Q: What does r²SCAN give for Gd3AsO3 [C2/m]?
A: The unit-cell volume is 511.3 Å³ and the number of atoms in the cell is 28.